SnAuLaSr in F-43m; HSE; calculated band-gap energy: 0.00 eV
Ga5Cu2Ti5 in C2/m; r²SCAN; elastic modulus c44: 110 GPa; elastic modulus c55: 59.9 GPa; elastic modulus c66: 73.2 GPa; elastic modulus c15: 16.5 GPa; elastic modulus c25: 0.0 GPa; elastic modulus c35: 9.1 GPa
RaK6Br8 in Fm-3m; r2SCAN+rVV10; energy above the convex hull: 52 meV atom⁻¹; cohesive energy Ec: 3.30 eV per atom; calculated density: 3.19 g/cm3; formation enthalpy with spin-orbit coupling: -2.031 eV per atom
V3K3O8 in P-3m1; r2SCAN+U; average Bader charge of K: 0.86 e; average Bader charge of V: 2.18 e; average Bader charge of O: -1.14 e
PaLa2Cs2Se6 in C2/m; r2SCAN+rVV10; electron effective mass: 3.80 m_0
RbKO2H2 in I4/m; HSE; calculated band-gap energy: 5.76 eV
Ba4As2S in I-42d; r2SCAN+rVV10 and r2SCAN; piezoelectric stress coefficient e33 maximized over crystal orientation: 0.11 C/m2; maximum longitudinal piezoelectric coefficient d33*: 3.3 pC/N; max. shear d coefficient: 15.7 pC/N; hydrostatic piezoelectric strain coefficient (magnitude): 0.0 pC/N; longitudinal piezoelectric g constant maximised over direction: 16.4 mV m/N; max. thickness-mode k²: 0.1 %
GaInBr3 in P2_1/c; r2SCAN+rVV10; ΔEf: -0.83 eV per atom
BaCaCu2P2 in P-3m1; AM05 (remark: doubtful: it includes the strain energy of another functional's geometry); ΔEf: -0.80 eV per atom
TiTl2NaF6 in I4/mmm; HSE; calculated band-gap energy: 2.59 eV
Ruddlesden-Popper Al2Sm2SrO7; HSE (remark: 4f levels left out); calculated band-gap energy: 5.06 eV
KSr2SbBr8 in P2/m; r2SCAN+rVV10; unsigned quadrupole coupling constant (QCC) of Sr: 15.8 MHz; highest ν_NQR(Sr): 2.43 MHz; principal component of the electric field gradient at the antimony site: 6.34 ×10²¹ V/m²; EFG asymmetry parameter η at the Sb site: 0.11; unsigned quadrupole coupling constant (QCC) of Sb: 83.2 MHz; highest ν_NQR(Sb): 24.9 MHz